{"compound": "TaS2Br2", "space_group": "Fddd", "method": "DFT-r2SCAN", "cell volume (80 atoms) [Å³]": 1985}
{"compound": "FrPtO2", "space_group": "Cmcm", "method": "DFT-r2SCAN", "cell volume (16 atoms) [Å³]": 417.3, "volume per atom [Å³]": 26.08}
{"compound": "Ti4Zr3VGe4", "space_group": "I-42m, #121", "method": "DFT-PBEsol", "cell volume [Å³]": 410.3, "number of atoms in the cell": 24, "volume per atom [Å³]": 17.09}
{"compound": "Cs2AgRhCl6", "space_group": "Fm-3m", "method": "WC", "cell volume (40 atoms) [Å³]": 1014}